Within DFT-r2SCAN, RuRh₄ [I4/m, no. 87] is found to have a ρλ along the worst axis of 4.39 ×10⁻¹⁶ Ω m².
ThMoB₄ [Cmmm, no. 65] was studied in DFT-r2SCAN, where its ρλ along the worst axis equals 36.3 ×10⁻¹⁶ Ω m² and its spin polarization of the current equals -11 %.